Calculated properties

cubic Ir2 Mg1 Ti1 (Fm-3m, cubic), at T = 300 K by r2SCAN → cubic forces at classical thermal displacements percent of harmonic 10, four phonon percent of heat carrying phonons scattering 5, tunnelling percent of conductivity 0.00
VSbO4 (P21/c), at 600 K by r2SCAN → cubic forces at classical thermal displacements percent of harmonic 19, four phonon percent of heat carrying phonons scattering 5, tunnelling percent of conductivity 4
tetragonal Ba2 Cl1 In1 O3 (P4/nmm, tetragonal), at T = 300 K by r2SCAN → cubic forces at classical thermal displacements percent of harmonic 18, four phonon percent of heat carrying phonons scattering 16, tunnelling percent of conductivity 13
tetragonal Ag1 Al4 Ga1 S8 (P-42m, tetragonal), at T = 300 K by r2SCAN → cubic forces at classical thermal displacements percent of harmonic 17, four phonon percent of heat carrying phonons scattering 14, tunnelling percent of conductivity 6
orthorhombic Dy2 O1 S2 (Pnma, orthorhombic), at T = 300 K by r2SCAN → cubic forces at classical thermal displacements percent of harmonic 16, four phonon percent of heat carrying phonons scattering 5, tunnelling percent of conductivity 3
Pr3WO6(BO3) (P63), at 600 K by r2SCAN → cubic forces at classical thermal displacements percent of harmonic 20, four phonon percent of heat carrying phonons scattering 15, tunnelling percent of conductivity 38
monoclinic Cu2 Ge1 Hg1 Se2 Te2 (C2, monoclinic), at T = 300 K by r2SCAN+rVV10 → cubic forces at classical thermal displacements percent of harmonic 24, four phonon percent of heat carrying phonons scattering 24, tunnelling percent of conductivity 5
monoclinic Cu1 La2 S4 (P2₁/c, monoclinic), at T = 300 K by r2SCAN → cubic forces at classical thermal displacements percent of harmonic 20, four phonon percent of heat carrying phonons scattering 24, tunnelling percent of conductivity 44
CuFeCr4S8 (F-43m), at 300 K by r2SCAN → cubic forces at classical thermal displacements percent of harmonic 17, four phonon percent of heat carrying phonons scattering 5, tunnelling percent of conductivity 1
rhombohedral Se2 Tb1 Tl1 (R-3m, rhombohedral), at T = 600 K by r2SCAN+rVV10 → cubic forces at classical thermal displacements percent of harmonic 30, four phonon percent of heat carrying phonons scattering 29, tunnelling percent of conductivity 14
monoclinic Al2 Ge1 O7 Sr2 (P2₁, monoclinic), at T = 300 K by r2SCAN → cubic forces at classical thermal displacements percent of harmonic 16, four phonon percent of heat carrying phonons scattering 9, tunnelling percent of conductivity 12
tetragonal Ba1 Br1 F5 Pb2 (P4/nmm, tetragonal), at T = 300 K by r2SCAN → cubic forces at classical thermal displacements percent of harmonic 23, four phonon percent of heat carrying phonons scattering 22, tunnelling percent of conductivity 31
monoclinic In2 Se1 Te2 (Cc, monoclinic), at T = 600 K by r2SCAN+rVV10 → cubic forces at classical thermal displacements percent of harmonic 29, four phonon percent of heat carrying phonons scattering 29, tunnelling percent of conductivity 14
Ca2Cu2ZrS5 (C2/m), at 300 K by r2SCAN → cubic forces at classical thermal displacements percent of harmonic 22, four phonon percent of heat carrying phonons scattering 13, tunnelling percent of conductivity 16
trigonal Cr1 Gd1 O6 Te1 (P-31c, trigonal), at T = 600 K by r2SCAN+U → cubic forces at classical thermal displacements percent of harmonic 19, four phonon percent of heat carrying phonons scattering 8, tunnelling percent of conductivity 8
Al2(Se2O5)(SeO3)2 (Pc), at 300 K by r2SCAN → cubic forces at classical thermal displacements percent of harmonic 14, four phonon percent of heat carrying phonons scattering 8, tunnelling percent of conductivity 14
MgInAlO4 (P4122), at 600 K by r2SCAN → cubic forces at classical thermal displacements percent of harmonic 20, four phonon percent of heat carrying phonons scattering 5, tunnelling percent of conductivity 11
KNa2YSi6O15 (Imma), at 300 K by r2SCAN → cubic forces at classical thermal displacements percent of harmonic 14, tunnelling percent of conductivity 27
orthorhombic Ge1 S2 Sn1 (Pmc2₁, orthorhombic), at T = 300 K by r2SCAN+rVV10 → cubic forces at classical thermal displacements percent of harmonic 20, four phonon percent of heat carrying phonons scattering 9, tunnelling percent of conductivity 4
Cs2Cu2TiSe4 (P42/mcm), at 300 K by r2SCAN+rVV10 → cubic forces at classical thermal displacements percent of harmonic 22, four phonon percent of heat carrying phonons scattering 13, tunnelling percent of conductivity 6
tetragonal O4 Ta1 V1 (I4₁md, tetragonal), at T = 300 K by r2SCAN+U → cubic forces at classical thermal displacements percent of harmonic 15, four phonon percent of heat carrying phonons scattering 6, tunnelling percent of conductivity 5
chalcopyrite GaAlP₂, at T = 300 K by r2SCAN → cubic forces at classical thermal displacements percent of harmonic 15, four phonon percent of heat carrying phonons scattering 6, tunnelling percent of conductivity 0.00
hexagonal close-packed Ni, at T = 600 K by r2SCAN → cubic forces at classical thermal displacements percent of harmonic 25, four phonon percent of heat carrying phonons scattering 29, tunnelling percent of conductivity 2
monoclinic Fe1 Na4 O6 Pt1 (C2, monoclinic), at T = 600 K by r2SCAN+U → cubic forces at classical thermal displacements percent of harmonic 25, four phonon percent of heat carrying phonons scattering 12, tunnelling percent of conductivity 18